Calculated properties

When tetragonal SnPd3Ba [I4mm] is calculated with r2SCAN+rVV10, the unit-cell volume is 222.4 Å³ and the number of formula units Z is 2.